DFT (LDA) run on orthorhombic Ge3Si (space group Pmma), biaxially strained by +3% in the (010) plane finished: lowest optical phonon at the zone centre (negative if imaginary) = 73.22 cm⁻¹